[DFT (r2SCAN)] As1 Cr2 (space group P4/nmm): absorption cross section per particle volume (C_abs/V) for a small sphere immersed in water, 400 to 700 nm = 14 μm²/μm³, absorption cross section per particle volume (C_abs/V) for a small sphere immersed in water, 700 to 1350 nm = 6.5 μm²/μm³
[DFT (r2SCAN)] As1 Rh1 Y2 (space group Amm2): absorption cross section per particle volume (C_abs/V) for a small sphere immersed in water, 400 to 700 nm = 14 μm²/μm³, absorption cross section per particle volume (C_abs/V) for a small sphere immersed in water, 700 to 1350 nm = 5.5 μm²/μm³
[DFT (r2SCAN)] MgZr2Ge2 (space group P4/mbm): absorption cross section per particle volume (C_abs/V) for a small sphere immersed in water, 400 to 700 nm = 12 μm²/μm³, absorption cross section per particle volume (C_abs/V) for a small sphere immersed in water, 700 to 1350 nm = 4.7 μm²/μm³
[DFT (r2SCAN)] Ga1 Ge2 Sc2 (space group P4/mbm): absorption cross section per particle volume (C_abs/V) for a small sphere immersed in water, 400 to 700 nm = 11 μm²/μm³, absorption cross section per particle volume (C_abs/V) for a small sphere immersed in water, 700 to 1350 nm = 4.6 μm²/μm³
[DFT (r2SCAN)] Ga2 La5 Ru3 (space group I2₁3): absorption cross section per particle volume (C_abs/V) for a small sphere immersed in water, 400 to 700 nm = 12 μm²/μm³, absorption cross section per particle volume (C_abs/V) for a small sphere immersed in water, 700 to 1350 nm = 4.0 μm²/μm³
[DFT (r2SCAN)] TiRhCu (space group Pnma): absorption cross section per particle volume (C_abs/V) for a small sphere immersed in water, 400 to 700 nm = 11 μm²/μm³, absorption cross section per particle volume (C_abs/V) for a small sphere immersed in water, 700 to 1350 nm = 4.6 μm²/μm³
[DFT (r2SCAN)] RbPtSi (space group Cmce): absorption cross section per particle volume (C_abs/V) for a small sphere immersed in water, 400 to 700 nm = 27 μm²/μm³, absorption cross section per particle volume (C_abs/V) for a small sphere immersed in water, 700 to 1350 nm = 4.6 μm²/μm³
[DFT (r2SCAN)] La2 Pt1 Zn3 (space group Pmm2): absorption cross section per particle volume (C_abs/V) for a small sphere immersed in water, 400 to 700 nm = 28 μm²/μm³, absorption cross section per particle volume (C_abs/V) for a small sphere immersed in water, 700 to 1350 nm = 4.3 μm²/μm³
[DFT (r2SCAN)] La3 Pd4 Zn4 (space group C2/m): absorption cross section per particle volume (C_abs/V) for a small sphere immersed in water, 400 to 700 nm = 24 μm²/μm³, absorption cross section per particle volume (C_abs/V) for a small sphere immersed in water, 700 to 1350 nm = 4.9 μm²/μm³
[DFT (r2SCAN)] P4 Rh4 Y3 (space group Immm): absorption cross section per particle volume (C_abs/V) for a small sphere immersed in water, 400 to 700 nm = 13 μm²/μm³, absorption cross section per particle volume (C_abs/V) for a small sphere immersed in water, 700 to 1350 nm = 6.1 μm²/μm³
[DFT (r2SCAN)] δ-zirconium(II) hydride: absorption cross section per particle volume (C_abs/V) for a small sphere immersed in water, 400 to 700 nm = 20 μm²/μm³, absorption cross section per particle volume (C_abs/V) for a small sphere immersed in water, 700 to 1350 nm = 5.4 μm²/μm³
[DFT (r2SCAN)] Y4CAsSe2 (space group P2/m): absorption cross section per particle volume (C_abs/V) for a small sphere immersed in water, 400 to 700 nm = 11 μm²/μm³, absorption cross section per particle volume (C_abs/V) for a small sphere immersed in water, 700 to 1350 nm = 12 μm²/μm³
[DFT (r2SCAN)] Mg3 Rh1 Sn1 (space group Cmcm): absorption cross section per particle volume (C_abs/V) for a small sphere immersed in water, 400 to 700 nm = 15 μm²/μm³, absorption cross section per particle volume (C_abs/V) for a small sphere immersed in water, 700 to 1350 nm = 6.6 μm²/μm³
[DFT (r2SCAN)] Ga2 La1 Ni2 (space group I4/mmm): absorption cross section per particle volume (C_abs/V) for a small sphere immersed in water, 400 to 700 nm = 23 μm²/μm³, absorption cross section per particle volume (C_abs/V) for a small sphere immersed in water, 700 to 1350 nm = 7.6 μm²/μm³
[DFT (r2SCAN)] Au6 Mg1 Sb1 (space group P4/mmm): absorption cross section per particle volume (C_abs/V) for a small sphere immersed in water, 400 to 700 nm = 19 μm²/μm³, absorption cross section per particle volume (C_abs/V) for a small sphere immersed in water, 700 to 1350 nm = 3.0 μm²/μm³
[DFT (r2SCAN)] Rh3 Si1 (space group Pnma): absorption cross section per particle volume (C_abs/V) for a small sphere immersed in water, 400 to 700 nm = 11 μm²/μm³, absorption cross section per particle volume (C_abs/V) for a small sphere immersed in water, 700 to 1350 nm = 3.5 μm²/μm³
[DFT (r2SCAN)] Ag6 Au5 Sb1 (space group Immm): absorption cross section per particle volume (C_abs/V) for a small sphere immersed in water, 400 to 700 nm = 23 μm²/μm³, absorption cross section per particle volume (C_abs/V) for a small sphere immersed in water, 700 to 1350 nm = 2.5 μm²/μm³
[DFT (r2SCAN)] Al2 Cr1 Zn1 (space group I4̄m2): absorption cross section per particle volume (C_abs/V) for a small sphere immersed in water, 400 to 700 nm = 12 μm²/μm³, absorption cross section per particle volume (C_abs/V) for a small sphere immersed in water, 700 to 1350 nm = 6.6 μm²/μm³
[DFT (r2SCAN)] Ca2B5 (space group C2/c): absorption cross section per particle volume (C_abs/V) for a small sphere immersed in water, 400 to 700 nm = 21 μm²/μm³, absorption cross section per particle volume (C_abs/V) for a small sphere immersed in water, 700 to 1350 nm = 11 μm²/μm³
[DFT (r2SCAN)] Ba2BiZnO6 (space group Fm-3m): absorption cross section per particle volume (C_abs/V) for a small sphere immersed in water, 400 to 700 nm = 10 μm²/μm³, absorption cross section per particle volume (C_abs/V) for a small sphere immersed in water, 700 to 1350 nm = 22 μm²/μm³
[DFT (r2SCAN)] Cu3 Pd1 Ti8 (space group P4/mmm): absorption cross section per particle volume (C_abs/V) for a small sphere immersed in water, 400 to 700 nm = 15 μm²/μm³, absorption cross section per particle volume (C_abs/V) for a small sphere immersed in water, 700 to 1350 nm = 3.9 μm²/μm³
[r2SCAN+rVV10] Po2 Se3 (space group C2/m): absorption cross section per particle volume (C_abs/V) for a small sphere immersed in water, 400 to 700 nm = 8.6 μm²/μm³, absorption cross section per particle volume (C_abs/V) for a small sphere immersed in water, 700 to 1350 nm = 3.0 μm²/μm³
[r2SCAN+rVV10] As1 F1 Ra1 (space group Cmcm): absorption cross section per particle volume (C_abs/V) for a small sphere immersed in water, 400 to 700 nm = 12 μm²/μm³, absorption cross section per particle volume (C_abs/V) for a small sphere immersed in water, 700 to 1350 nm = 4.1 μm²/μm³
[DFT (r2SCAN)] Ti2NiSb (space group P21/m): absorption cross section per particle volume (C_abs/V) for a small sphere immersed in water, 400 to 700 nm = 13 μm²/μm³, absorption cross section per particle volume (C_abs/V) for a small sphere immersed in water, 700 to 1350 nm = 5.4 μm²/μm³